Compound; Symmetry; Theory; Hole mobility from full matrix elements [cm²/(V s)]
zinc-blende InP; F-43m; full matrix elements in PBEsol, on HSE06's bands; 220